{"formula": "rhombohedral Nb2HfSi2C5", "sg": "R3m", "xc": "DFT-HSE06", "cell volume V (hexagonal axes, Z = 3) [Å³]": 387.6}
{"formula": "Sc4CSeS2", "sg": "Cmme", "xc": "PET-OMAD-S (machine-learned potential)", "cell volume V (32 atoms) [Å³]": 534.9}
{"formula": "orthorhombic Ni5Ru", "sg": "Pmmn", "xc": "PET-OMat-S (machine-learned potential)", "cell volume V (12 atoms) [Å³]": 135.8, "volume per atom [Å³]": 11.32}
{"formula": "trigonal Nb6Al2O11", "sg": "P-3m1", "xc": "DFT-r2SCAN", "cell volume V (19 atoms) [Å³]": 222.3}
{"formula": "tetragonal GaInMgTe4", "sg": "I-4", "xc": "DFT-PBEsol", "cell volume V (14 atoms) [Å³]": 457.2}
{"formula": "trigonal Rb3As5O9", "sg": "P31m", "xc": "DFT-PBE", "cell volume V (17 atoms) [Å³]": 381.8}
{"formula": "CdSb2", "sg": "P-3m1", "xc": "r2SCAN+D4", "cell volume V [Å³]": 83.25, "number of atoms in the cell": 3}
{"formula": "Al4As3P", "sg": "P-43m", "xc": "GFN1-xTB (tight binding)", "cell volume V (8 atoms) [Å³]": 172.3, "volume per atom [Å³]": 21.53}
{"formula": "hexagonal Pt2K", "sg": "P6/mmm", "xc": "DFT-PBE", "cell volume V [Å³]": 82.71, "number of formula units Z": 1, "volume per atom [Å³]": 27.57}
{"formula": "trigonal Zn3Cd3SeTe5", "sg": "P3m1", "xc": "DFT-HSE06", "cell volume V [Å³]": 373.5, "number of atoms in the cell": 12}
{"formula": "trigonal Au5Ru3", "sg": "P3m1", "xc": "DFT-r2SCAN", "cell volume V (Z = 1) [Å³]": 128.4}
{"formula": "rhombohedral In3Se4", "sg": "R-3m", "xc": "r2SCAN+D3(BJ)", "cell volume V (hexagonal axes) [Å³]": 529.1, "number of atoms in the cell": 21, "volume per atom [Å³]": 25.20}
{"formula": "luzonite-type Ga3InP4", "sg": "P-43m", "xc": "DFT-PBEsol", "cell volume V [Å³]": 170.7, "number of formula units Z": 1}
{"formula": "Pb4S2SeTe", "sg": "P4mm", "xc": "r2SCAN+SOC", "cell volume V [Å³]": 240.2, "number of formula units Z": 1, "volume per atom [Å³]": 30.03}
{"formula": "Gd3Sc3TeO12", "sg": "R3", "xc": "DFT-HSE06", "cell volume V (hexagonal axes) [Å³]": 726.5, "number of formula units Z": 3, "volume per atom [Å³]": 12.75}
{"formula": "trigonal MoW2O9", "sg": "P-3m1", "xc": "PET-OMat-S (machine-learned potential)", "cell volume V (Z = 1) [Å³]": 170.3}
{"formula": "trigonal K3Cl2Br", "sg": "P-3m1", "xc": "PBE+D3(BJ)", "cell volume V [Å³]": 168.1, "number of atoms in the cell": 6}
{"formula": "orthorhombic CaBa", "sg": "Pmma", "xc": "DFT-r2SCAN", "cell volume V [Å³]": 217.9, "number of atoms in the cell": 4}
{"formula": "PbZnSSe", "sg": "P63mc", "xc": "DFT-r2SCAN", "cell volume V [Å³]": 205.8, "number of formula units Z": 2, "volume per atom [Å³]": 25.73}
{"formula": "cubic cobalt aluminum oxide", "sg": "Fd-3m", "xc": "PBE+U", "cell volume V [Å³]": 547.1, "number of formula units Z": 8}
{"formula": "body-centered cubic niobium metal", "xc": "GFN1-xTB (tight binding)", "cell volume V (2 atoms) [Å³]": 38.22}
{"formula": "orthorhombic Ni3Ta", "sg": "Pmmn", "xc": "DFT-r2SCAN", "cell volume V [Å³]": 96.15, "number of formula units Z": 2}
{"formula": "trigonal NaRbTeCl6", "sg": "P312", "xc": "r2SCAN+D3(BJ)", "cell volume V (Z = 1) [Å³]": 290.1}
{"formula": "Sc5GaN6", "sg": "P4/mmm", "xc": "MACE-MPA-0+D3(BJ) (machine-learned potential)", "cell volume V [Å³]": 131.8, "number of atoms in the cell": 12}